Calculated properties

LiNiIrF₆ (#102) | r²SCAN+U | electrons per atom (filled shells, Ni 3d) 8.1 | band centre from the valence band top (filled shells, Ni 3d) -3.68 eV | electrons per atom (filled shells, Ir 5d) 6.9 | band centre from the valence band top (filled shells, Ir 5d) -1.81 eV | electrons per atom (filled shells, F 2p) 5.6 | band centre from the valence band top (filled shells, F 2p) -5.41 eV
ScTiMn₄ (#216) | AM05 (remark: doubtful) | density of states within about 0.2 eV of the Fermi level 1.441 states/eV per atom | spin polarisation near the Fermi level 44.95 % | largest spin moment on one atom 1.251 μB
BaSrMnS₃ (#62), at 300 K | r²SCAN+rVV10 | frequency below which heat is carried in 100 nm grains (50%) 56 cm-1 | frequency below which heat is carried in 100 nm grains (90%) 127 cm-1
CsTlPbF₆ (#149) | r²SCAN shifted to the HSE06 gap | onset of direct absorption at 1 per μm 4.68 eV | calculated onset above band gap 0.02 eV | onset of direct absorption at 10 per μm 4.69 eV | direct absorption at 589 nm 0.00 per μm | efficiency of an ideal solar cell 0.5 μm thick by direct absorption 0.0 %
amorphous Sb18As8Te47Se27 | r²SCAN with HSE06's shift (remark: a learned potential made the glass; this method failed a lab check: Tauc gap, between like materials) | calculated Tauc gap 0.753 eV
ordered Ge₀.₃₁₂₅Si₀.₆₈₇₅ (#8), Ga-on-Ge substitution, site 2a at 0.87 0 0.06, in the growth that favours it most | r²SCAN with HSE06 band edges | formation energy with Fermi level at valence band top (charge 0) 0.70 eV | formation energy with Fermi level at valence band top (charge -1) 0.72 eV
Fe₂Pd₉Zn (#123) | r2SCAN | plasma frequency 4.50 eV | rms Fermi velocity 3.88 ×10⁵ m/s | resistivity times mean free path 12.2 ×10⁻¹⁶ Ω m² | lowest plasma frequency 4.28 eV | highest plasma frequency 4.61 eV | resistivity times mean free path along best axis 11.4 ×10⁻¹⁶ Ω m²
Ni₅RuZn₄ (#123) | r2SCAN | resistivity times mean free path along worst axis 15.1 ×10⁻¹⁶ Ω m² | spin polarisation of current 4 %
Th₂AlSi₂ (#71) | r2SCAN | mean Bader basin volume (Th) 24.3 Å³ | mean Bader basin volume (Al) 15.6 Å³ | mean Bader basin volume (Si) 23.7 Å³
aluminum vanadate (#227) | LDA+U (remark: doubtful: the cells may differ in a second way, such as a distortion that only some of them made, so their differences needn't come from the stated change) | calculated band gap 3.1 eV
SrAl₃Si (#107), neutral Al vacancy (4-fold site), 45-atom cell, from the pure elements | HSE06 (remark: doubtful: it includes the strain energy of another functional's geometry) | formation energy 0.5 eV
La₄GeSb (#11) | r2SCAN | states at Fermi level with spin-orbit coupling 0.69 per eV per atom
Hf2SSeTe2 (Pmm2), at 1.5 GPa | HSEsol | calculated band gap 0.0 eV
Y₃Zr₂N₄ (#164) | r²SCAN+rVV10 | unscreened plasma energy of free electrons 3.16 eV | least unscreened plasma energy over polarisations 1.81 eV | lowest plasmon 14.03 eV | plasmonic quality −ε1/ε2 at 633 nm 0.46 | sunlight absorbed by an opaque piece 44 % | daylight through a 10 nm film 48 %
YAcBi2O6 (R3) | r²SCAN shifted to the HSE06 gap | refractive index at long wavelengths 2.20 | electronic permittivity 4.85 | refractive index at 589 nm 2.28 | birefringence at long wavelengths 0.017 | birefringence at 589 nm 0.023 | Abbe number 21
Ho2InTe (Fm-3m) | Meep, on r²SCAN+rVV10 | wire-grid extinction ratio at 365 nm 24.0 dB | wire-grid transmittance at 365 nm 65 %